DFT results

Au₂(SeO₃)₂(SeO₄) [Cmc2₁]
functional: r²SCAN+rVV10
magnetic moment: 0.00 μ_B/atom

Sc₃NbO [Pm3̄m]
functional: r2SCAN
room-temperature resistivity: 75.3 micro-ohm cm

Zr₂TaAuN [P4/mmm]
functional: PBEsol
single-crystal elastic constant C33: 447.6 GPa
single-crystal elastic constant C44: 60.44 GPa
polycrystalline Poisson's ratio ν (Hill average): 0.318
longitudinal wave velocity of the polycrystalline aggregate: 5.096 km s⁻¹
polycrystalline transverse sound velocity: 2.634 km s⁻¹
Debye temperature (elastic): 345.5 K

monoclinic germanium monophosphide [C2/m], (201̄) surface, P-terminated, with 2 P beneath, from the bulk band edges
functional: HSE06
surface ionization potential: 5.11 eV

La8Ge3Se4S [R-3m]
functional: r²SCAN+rVV10
NN La–Ge separation: 3.02 Å
NN La–S separation: 3.04 Å
NN La–Se separation: 3.11 Å

H interstitial at the Pt(001)/GaN(0001) interface, sheet concentration of 1.42×10¹⁴ atoms/cm²
functional: HSE06
remark: the reference site may not be converged; a lone dopant may differ; an idealized interface; the same calculation in r2SCAN failed its lab check on Si and Ge
impurity segregation energy (interface minus bulk GaN): -2.47 eV
ΔE_seg (bulk Pt → interface): -0.68 eV
partition energy ΔE (in Pt − in GaN): -1.79 eV

AgAuIn [I4mm]
functional: r2SCAN
volume-normalized absorption cross section of a small nanosphere in water (400–700 nm): 15 μm²/μm³
volume-normalized absorption cross section of a small nanosphere in water (700–1350 nm): 2.2 μm²/μm³

amorphous HfSiO₄ covered by crystalline Mo₃Pb, with 7 interfacial O atoms per nm²
functional: r2SCAN
remark: a learned potential made the glass; this method failed its lab check
effective work function: 4.669 eV